DFT results

Ag₅Cl₂F₅ in P-1 by r²SCAN → E above hull 15 meV/atom, cohesive energy 2.84 eV atom⁻¹, electronic density of states at the Fermi level N(E_F) 0.17 per eV per atom, Sommerfeld constant without mass enhancement 4.8 mJ/(mol K²), density 5.89 g/cm^3
TlPdPu2S4 in Cmcm by r²SCAN → E above hull 56 meV/atom, cohesive energy 4.54 eV atom⁻¹, electronic density of states at the Fermi level N(E_F) 0.66 per eV per atom, Sommerfeld constant without mass enhancement 12.48 mJ/(mol K²), density 7.98 g/cm^3, E_form (SOC) -1.444 eV atom⁻¹
YAu₂Si₂ in I4/mmm by r²SCAN → heat capacity per unit mass at 300 K 0.224 kJ/(kg K), electronic contribution to the heat capacity 1.0 J/(mol K)
ZrGaAl in P-6m2 by r²SCAN → E above hull 104 meV/atom, cohesive energy 4.58 eV atom⁻¹, electronic density of states at the Fermi level N(E_F) 0.21 per eV per atom, Sommerfeld constant without mass enhancement 1.50 mJ/(mol K²), density 5.81 g/cm^3
La₂MnIr₃P₄ in P-4m2 by r²SCAN → E above hull 4 meV/atom, cohesive energy 5.73 eV atom⁻¹, electronic density of states at the Fermi level N(E_F) 0.28 per eV per atom, Sommerfeld constant without mass enhancement 6.6 mJ/(mol K²), density 9.93 g/cm^3, E_form (SOC) -1.118 eV atom⁻¹
Ta2Co2GaSb in I-42d by r²SCAN → phonon entropy at 50 K 11.4 J/(mol K), phonon entropy at 100 K 49.8 J/(mol K), phonon entropy at 200 K 124.2 J/(mol K), phonon entropy at 298 K 177.0 J/(mol K), phonon entropy at 600 K 277.2 J/(mol K), phonon entropy at 1000 K 352.8 J/(mol K)
NbW₃S₃Se₅ in P3m1, at a pressure of 3 GPa by PBEsol+DMFT → electronic specific heat coefficient C_el/T 7.87 mJ/(mol K²)
HfMoAs₄ in Cm by r²SCAN → E above hull 33 meV/atom, cohesive energy 4.43 eV atom⁻¹, electronic density of states at the Fermi level N(E_F) 0.02 per eV per atom, Sommerfeld constant without mass enhancement 0.30 mJ/(mol K²), density 8.66 g/cm^3, E_form (SOC) -0.522 eV atom⁻¹
BaNi₃Si in P4/nmm by PBEsol+DMFT → electronic specific heat coefficient C_el/T 11.475 mJ/(mol K²)
TaNbS₂Te₂ in P3m1 by PBEsol+DMFT → electronic specific heat coefficient C_el/T 20.898 mJ/(mol K²)
TaWMo₂ in Fm-3m by r²SCAN → E above hull 2 meV/atom, cohesive energy 6.94 eV atom⁻¹, electronic density of states at the Fermi level N(E_F) 0.47 per eV per atom, Sommerfeld constant without mass enhancement 4.40 mJ/(mol K²), density 14.3 g/cm^3, E_form (SOC) -0.140 eV atom⁻¹
NbMoW₆ in Pmmm by PBEsol+DMFT (remark: doubtful: the k-mesh, or the interpolation on it, may be too coarse) → electronic specific heat coefficient C_el/T 8.760 mJ/(mol K²)
quadruple perovskite DyCu₃Fe₄O₁₂ by r²SCAN+U → phonon entropy at 50 K 20 J/(mol K), phonon entropy at 100 K 80 J/(mol K), phonon entropy at 200 K 228 J/(mol K), phonon entropy at 298 K 364 J/(mol K), phonon entropy at 600 K 664 J/(mol K), phonon entropy at 1000 K 908 J/(mol K)
Ru3Al2B2 in Cmmm, (100) surface, 6.0 Å film by PBEsol+DMFT → electronic specific heat coefficient C_el/T 8.519 mJ/(mol K²)
La₂Rh₂Au in P2/m by PBEsol+DMFT → electronic specific heat coefficient C_el/T 8.490 mJ/(mol K²)
YbB₆ in Pm-3m by r²SCAN → E above hull 0.0 meV/atom, cohesive energy 6.09 eV atom⁻¹, electronic density of states at the Fermi level N(E_F) 0.25 per eV per atom, Sommerfeld constant without mass enhancement 4.06 mJ/(mol K²), density 5.69 g/cm^3, E_form (SOC) -0.487 eV atom⁻¹ [measured: density = 5.55 g/cm³ (cubic, theoretical density)]
MgSc₂TiO in P4/mmm by PBEsol+DMFT → electronic specific heat coefficient C_el/T 10.070 mJ/(mol K²)
Sc₃B₄ in Immm by r²SCAN → E above hull 67 meV/atom, cohesive energy 5.97 eV atom⁻¹, electronic density of states at the Fermi level N(E_F) 0.41 per eV per atom, Sommerfeld constant without mass enhancement 6.79 mJ/(mol K²), density 3.53 g/cm^3
B20 RuGe in P2₁3 by r²SCAN → mean atomic volume V_at (T = 300 K) 14.40 Å³/atom, density at 300 K 10.02 g/cm^3, static bulk modulus 185 GPa, bulk modulus B at 0 K 183 GPa, bulk modulus B at 300 K 179 GPa, heat capacity C_p at 300 K 47.2 J/(mol K)
Ca₂Co₄B₄ON in Cmmm, ε_[100] = -1.2%, uniaxial by PBEsol+DMFT → electronic specific heat coefficient C_el/T 20.03 mJ/(mol K²)
MnZn2Ge in P4/mmm by r²SCAN → E above hull 57 meV/atom, cohesive energy 2.55 eV atom⁻¹, electronic density of states at the Fermi level N(E_F) 0.20 per eV per atom, Sommerfeld constant without mass enhancement 1.84 mJ/(mol K²), density 7.34 g/cm^3
L12 TiZn₃ by PBEsol+DMFT → electronic specific heat coefficient C_el/T 10.620 mJ/(mol K²)
Fe₂Si in Cmcm by r²SCAN → E above hull 70 meV/atom, cohesive energy 4.83 eV atom⁻¹, electronic density of states at the Fermi level N(E_F) 0.68 per eV per atom, Sommerfeld constant without mass enhancement 4.83 mJ/(mol K²), density 6.79 g/cm^3 [measured: Fe2Si (phase not stated): density = 7 g/cm³]
Fe₂IrPd₂Pt₂ in C2/m by r²SCAN → E above hull 93 meV/atom, cohesive energy 5.28 eV atom⁻¹, electronic density of states at the Fermi level N(E_F) 0.65 per eV per atom, Sommerfeld constant without mass enhancement 10.78 mJ/(mol K²), density 14.98 g/cm^3, E_form (SOC) -0.124 eV atom⁻¹
RuCrP2 in Pmc21 by PBEsol+DMFT → electronic specific heat coefficient C_el/T 10.716 mJ/(mol K²)
Y₅BTe₄ in I4 by r²SCAN+rVV10 → E above hull 37 meV/atom, cohesive energy 5.18 eV atom⁻¹, electronic density of states at the Fermi level N(E_F) 0.40 per eV per atom, Sommerfeld constant without mass enhancement 9.3 mJ/(mol K²), density 5.88 g/cm^3, E_form (SOC) -1.368 eV atom⁻¹
Mg₂LuAg in F-43m by r²SCAN → lowest optical-branch frequency at the BZ center (negative for an imaginary mode) 98.11 cm⁻¹, average linear thermal expansion coefficient at 300 K 18.18 ×10⁻⁶ K⁻¹, heat-capacity-weighted average of the mode Grüneisen parameters at 300 K 1.726, heat capacity at constant pressure (300 K) 98.76 J/(mol K), entropy S at T = 298.15 K 155.52 J/(mol K)
BaSr₃In₃ in R-3m by r²SCAN → E above hull 66 meV/atom, cohesive energy 2.53 eV atom⁻¹, electronic density of states at the Fermi level N(E_F) 0.78 per eV per atom, Sommerfeld constant without mass enhancement 12.88 mJ/(mol K²), density 4.49 g/cm^3
Li₂EuMg₂Ge₂ in R-3m by r²SCAN → E above hull 5 meV/atom, cohesive energy 2.86 eV atom⁻¹, electronic density of states at the Fermi level N(E_F) 0.19 per eV per atom, Sommerfeld constant without mass enhancement 3.22 mJ/(mol K²), density 4.14 g/cm^3
Pd₂Al₃ in I4/mmm by r²SCAN → E above hull 82 meV/atom, cohesive energy 4.52 eV atom⁻¹, electronic density of states at the Fermi level N(E_F) 0.23 per eV per atom, Sommerfeld constant without mass enhancement 2.70 mJ/(mol K²), density 6.71 g/cm^3 [measured: Pd2Al3 (P-3m1): density = 6.132 g/cm³ (X-ray)]
Nd₃CuSiS₇ in P6₃ by r²SCAN → phonon entropy at 50 K 34 J/(mol K), phonon entropy at 100 K 110 J/(mol K), phonon entropy at 200 K 250 J/(mol K), phonon entropy at 298 K 352 J/(mol K), phonon entropy at 600 K 548 J/(mol K), phonon entropy at 1000 K 698 J/(mol K)
CoRhTe₄ in P2₁/c by r²SCAN → E above hull 13 meV/atom, cohesive energy 3.51 eV atom⁻¹, electronic density of states at the Fermi level N(E_F) 0.18 per eV per atom, Sommerfeld constant without mass enhancement 2.64 mJ/(mol K²), density 8.24 g/cm^3, E_form (SOC) -0.296 eV atom⁻¹